We ran DFT-r2SCAN on monoclinic Ta5N3 [#8] and found that its ΔHf is -1.06 eV atom⁻¹.

When monoclinic Sr6SSe3Te2 [#12] is calculated with vdW-DF-C09, the hole effective mass mh* harmonically averaged over directions is 0.412 m_0.

We ran DFT-PBEsol on monoclinic Cu2SnTe3 [#8] (Imm2-ordered) and found that its calculated Eg is 0.00 eV.

We ran r2SCAN + SOC on orthorhombic RbCaBr3 [#62] and found that its spin splitting ΔEVB is 0.00 meV, its valence-band spin-splitting strength αv is 0.00 eV Å, its magnitude of the conduction-band spin splitting is 0.00 meV and its conduction-band spin-splitting coefficient α is 0.00 eV Å.